Calculated properties

| crystal | symmetry | functional | result |
|---|---|---|---|
| Eu3NbO7 | P-1 | DFT (r2SCAN) | distance to the convex hull 0.0 meV per atom; E_coh per atom 6.16 eV/atom; ρ 7.20 g cm⁻³ |
| ZnInGaTe2S2 | C2 | r²SCAN+rVV10 | distance to the convex hull 62 meV per atom; E_coh per atom 3.27 eV/atom; ρ 4.98 g cm⁻³; E_form (SOC) -0.617 eV/atom |
| Na2CaPuF8 | I-4m2 | DFT (r2SCAN) | distance to the convex hull 0.0 meV per atom; E_coh per atom 4.94 eV/atom; ρ 4.99 g cm⁻³; E_form (SOC) -3.745 eV/atom |
| TlPdGaF6 | P312 | DFT (r2SCAN) | distance to the convex hull 35 meV per atom; E_coh per atom 3.78 eV/atom; ρ 5.32 g cm⁻³; E_form (SOC) -2.170 eV/atom |